DFT results

1. NiTeSe4 (C2/m, #12): r2SCAN+rVV10 shortest contact between layers 3.44 Å